DFT results

| Compound | Symmetry | System | Method | Remark | Result | experimental value |
|---|---|---|---|---|---|---|
| Ba3Gd4O9 | #146 | - | HSE06 hybrid DFT | - | calculated E_gap 4.58 eV | - |
| BaUSi2O8 | Cmcm | (010) surface, ending in O over Ba | r2SCAN meta-GGA | - | surface formation energy 0.34 J/m² | - |
| Rb2TcBr2Cl4 | I4/mmm | - | r2SCAN+rVV10 | - | spacing between the uppermost valence band and the next one of like spin 0.00 eV | - |
| La4Rh3 contact on AlAs(001) | - | - | r2SCAN meta-GGA | - | interface energy E_int -0.81 J/m² | - |
| BaFeNiAs2 | #119 | - | r2SCAN meta-GGA | - | average Bader charge of Ba 1.32 e; average Bader charge of Fe 0.54 e; average Bader charge of Ni 0.01 e; average Bader charge of As -0.94 e | - |
| SbO(PO4) | C2/c | (001) surface, ending in half a plane of Sb over O, from the bulk band edges | r2SCAN meta-GGA | - | valence band maximum below the vacuum level 7.95 eV | - |
| ReGe11N12O6 | #1 | - | DFT (PBEsol) | - | highest spin magnetic moment among all atomic sites 0.397 Bohr magnetons | - |
| Hf3FeRh2 | #123 | - | r2SCAN meta-GGA | - | volume 16.8 Å3/atom | - |
| BaAu2SiSe3S | #1 | mobile holes (h⁺) | r2SCAN + spin-orbit coupling | The undoped crystal's own electrons and holes change the coefficient by 10 μV/K or more up to 10¹⁸ per cm³ at 900 K, and the second set's often at heavier doping and lower temperature too. Those values hang on the gap, and on giving electrons and holes the same relaxation time. r2SCAN usually makes a gap too narrow. HSE06 gives these bands a gap of 1.41 eV | (S²σ/τ)_max at T = 300 K 3.6 ×10¹⁰ W/(m K² s); (S²σ/τ)_max at T = 600 K 9.2 ×10¹⁰ W/(m K² s); (S²σ/τ)_max at T = 900 K 15 ×10¹⁰ W/(m K² s) | - |
| CaV4O10 | #25 | - | r2SCAN+U and HSE06 | - | high-frequency dielectric constant ε∞ 4.03; lattice contribution to the permittivity ε_latt 8.07; optical index n 2.01; Δn 0.267; sub-bandgap reflectance 0.112; clamped-ion polarisability 23.3 Å³ per formula unit | - |
| KGd(CO3)2 | #15 | - | r2SCAN meta-GGA | - | E_hull 0.0 meV/atom; atomisation energy per atom 6.01 eV per atom; volumetric mass density 3.94 g cm⁻³ | - |
| 3R-MoSe2 | - | n-type conduction | r2SCAN + spin-orbit coupling | The undoped crystal's own electrons and holes change the coefficient by 10 μV/K or more up to 10¹⁸ per cm³ at 900 K, and the second set's often at heavier doping and lower temperature too. Those values hang on the gap, and on giving electrons and holes the same relaxation time. r2SCAN usually makes a gap too narrow. HSE06 gives these bands a gap of 1.37 eV | S at carrier concentration 1e+18 cm⁻³ and T = 900 K -578 uV/K; S at carrier concentration 1e+19 cm⁻³ and T = 900 K -573 uV/K; S at carrier concentration 1e+20 cm⁻³ and T = 900 K -380 uV/K; S at carrier concentration 1e+21 cm⁻³ and T = 900 K -192 uV/K | - |
| BaSrPCl | #160 | - | r2SCAN meta-GGA | - | lowest q = 0 optical phonon frequency ν_opt (minus sign if imaginary) 86.29 cm⁻¹; lattice thermal conductivity at 300 K, averaged over x, y and z 1.677 W m⁻¹ K⁻¹; 300 K lattice thermal conductivity (LTC) transverse to the c axis 2.062 W m⁻¹ K⁻¹; c-axis component of the lattice thermal conductivity tensor at 300 K 0.906 W m⁻¹ K⁻¹; κl,avg (300 K, no isotope scattering) 1.685 W m⁻¹ K⁻¹ | - |
| Au3Cu contact on AlN(000-1) | - | - | r2SCAN with HSE06 band edges | this method failed its lab check | electron Schottky barrier 4.54 eV; hole Schottky barrier 1.07 eV | - |
| alpha-NaFeO2-type SrHfN2 | - | - | r2SCAN meta-GGA | - | bulk elastic modulus 168 GPa | - |
| Ga6AsP5 | #21 | - | HSE06 hybrid DFT | - | calculated E_gap 2.16 eV | - |
| P2O5 | P41212 | temperature: 300, grain: 20 | r2SCAN meta-GGA | - | LTC in the direction of easiest heat flow at 300 K from the phonon Boltzmann equation at the r2SCAN level 26.42 W m⁻¹ K⁻¹; isotope-pure κph at T = 300 K, averaged over directions (BTE, r2SCAN) 14.66 W m⁻¹ K⁻¹; four-phonon (4ph) share of scattering among the phonons responsible for heat transport at 300 K from the Peierls–Boltzmann equation in r2SCAN 5.7 %; Λ50 at 300 K (phonon BTE, r2SCAN) 33.9 nm; lattice thermal conductivity along the a axis at 300 K from the Boltzmann transport equation with r2SCAN 8.70 W m⁻¹ K⁻¹; b-axis κl at T = 300 K obtained by solving the BTE with the r²SCAN functional 8.70 W m⁻¹ K⁻¹ | - |
| β-GaS | P63/mmc | at 300 K | r2SCAN+rVV10 | - | median mean free path (MFP) of heat-conducting phonons 150 nm; median velocity of the phonons responsible for heat conduction 2.6 km s⁻¹; median relaxation time of heat-carrying phonons 44 ps | - |
| PbCrTcO6 | #149 | - | r2SCAN meta-GGA | - | calculated smallest direct gap 0.17 eV; calculated energy gap including spin-orbit interaction 0.09 eV | - |
| AlLa2 | #15 | - | AM05 | - | calculated E_gap 0.00 eV | - |
| CaHfO3 | #161 | - | r2SCAN meta-GGA | - | G 86 GPa; E 221 GPa | - |
| SrLa2Ga3 | #123 | - | HSE06 hybrid DFT | - | DOS near EF (about ±0.2 eV) 0.418 states/eV per atom | - |
| Cs4CaU3O12 | #229 | - | r2SCAN + spin-orbit coupling | - | SOC-induced valence-band spin splitting 0.00 meV; valence-band spin-splitting coefficient α 0.00 eV Å; conduction-band spin splitting 0.00 meV; k-linear conduction-band spin-splitting coefficient 0.00 eV Å | - |
| Sn7GeAs8Se8 | P2 | at 1 GPa | SCAN+rVV10 | - | calculated minimum direct band gap 1.458 eV | - |
| CsPdBr3 | #194 | lattice fixed to that of CsNiBr3 | PBEsol+DMFT | - | maximum PM-phase persistent d-shell moment 1.231 Bohr magnetons; largest instantaneous d-shell magnetic moment 1.403 Bohr magnetons | - |
| BaAgAu2Ga | #119 | - | r2SCAN meta-GGA | - | closest Ag–Au contact distance 2.73 Å; closest Au–Ga contact distance 2.73 Å; closest Ba–Au contact distance 3.48 Å | - |
| a-Si-P-O (cation ratio Si:P = 70:30) | - | - | r2SCAN+rVV10 | a learned potential made the glass; this method failed its lab check; its conductivities tend to be low | Allen–Feldman (AF) thermal conductivity at T = 300 K 0.832 W m⁻¹ K⁻¹; thermal diffusivity at 300 K 0.477 mm²/s | - |
| BaBe2Si2O7 | #31 | - | r2SCAN meta-GGA | - | ΔHf -3.16 eV per atom | - |
| Mg5ZnTe3Se3 | #146 | - | r2SCAN meta-GGA | - | hole eff. mass (directional harmonic avg.) 0.462 mₑ; maximum phonon frequency at Γ (simulation cell) 295.5 cm⁻¹ | - |
| wurtzite LiI | - | - | r2SCAN and r2SCAN+rVV10 | - | static relative permittivity 4.8 | LiI (Fm-3m): static permittivity = 16.85 |
| ordered In0.75Al0.25N | #8 | - | HSE06 + spin-orbit coupling | - | S (undoped, τ ∝ 1/DOS, 900 K) -773 uV/K | - |
| Ba2Cu2P2Te2O13 | C2/c | - | r2SCAN+U | - | EFG tensor eigenvalue Vzz for Ba -8.87 ×10²¹ V/m²; ηQ(Ba) 0.36; size of the Ba NMR quadrupolar coupling CQ 50.6 MHz; highest pure quadrupole resonance frequency of barium 25.8 MHz; EFG tensor eigenvalue Vzz for P -2.13 ×10²¹ V/m²; ηQ(P) 0.24 | - |